Calculated properties

* gallium antimonide (001) contacted by tungsten: DFT-r2SCAN interface energy 1.92 J/m²
* gallium antimonide (110) contacted by molybdenum: DFT-r2SCAN interface energy 0.94 J/m²
* silicon (110) contacted by Sc5Si3, with segregated Ga: DFT-r2SCAN interface energy 0.55 J/m²
* CdZnTe2 (001) contacted by lanthanum disilicide: DFT-r2SCAN interface energy -0.739 J/m²
* Ag/Cu interface: DFT-r2SCAN interface energy 0.433 J/m², work of separation 2.04 J/m²
* germanium (110) contacted by ZrNi3: DFT-r2SCAN interface energy 0.71 J/m²
* boron phosphide (110) contacted by palladium silicide: DFT-r2SCAN interface energy 1.99 J/m²
* germanium (001) contacted by nickel monosilicide: DFT-r2SCAN interface energy 1.28 J/m²
* MoSi2 on diamond(001): DFT-r2SCAN interface energy 4.20 J/m²
* H-terminated diamond (110) contacted by molybdenum disilicide: DFT-r2SCAN interface energy 1.41 J/m²
* AlGaN2 (000-1) contacted by yttrium diboride: DFT-r2SCAN interface energy 0.21 J/m²
* AlGaN2 (000-1) contacted by IrSn: DFT-r2SCAN interface energy 2.00 J/m²
* RhSn on CdZnTe2(110): DFT-r2SCAN interface energy 1.01 J/m²
* cadmium sulfide (0001) contacted by Ru2Si: DFT-r2SCAN interface energy 1.40 J/m²
* CoSi on Ge(110): DFT-r2SCAN interface energy 1.73 J/m²
* 6H-SiC (000-1) contacted by ZrAg: DFT-r2SCAN interface energy 1.63 J/m²
* 6H-SiC (0001) contacted by ditungsten boride: DFT-r2SCAN interface energy 2.79 J/m²
* 3C-SiC (001) contacted by scandium: DFT-r2SCAN interface energy 0.15 J/m²
* aluminum arsenide (110) contacted by Ir2Si: DFT-r2SCAN interface energy 1.15 J/m²
* silicon (110) contacted by NbSn2: DFT-r2SCAN interface energy 0.91 J/m²
* ScNi on H-terminated diamond(110): DFT-r2SCAN interface energy 0.54 J/m²
* PdCu3 on AlGaN2(000-1): DFT-r2SCAN interface energy 1.79 J/m²
* 4H-SiC (000-1) contacted by LaZn5: DFT-r2SCAN interface energy 1.69 J/m²
* Mo3Ge on SiGe(110): DFT-r2SCAN interface energy 1.29 J/m²